DFT results

B2 PdCu (Pm-3m) by PBEsol → λ 0.120, average distance an electron travels between collisions at 300 K 27.55 nm
Ag (Fm-3m) by r2SCAN → λ 0.140, average distance an electron travels between collisions at 300 K 49.54 nm; vs measured: electron–phonon coupling constant = 0.11 (tunnelling)